Computed values

compound, space group, theory, pressure derivative of the average refractive index (dn/dP) [10⁻³ per GPa], maximum n⁷p²/(ρv) for Brillouin scattering [10⁻⁹ m² s/kg]
Tl5VO5, P1, r2SCAN+rVV10, 91.24, 3234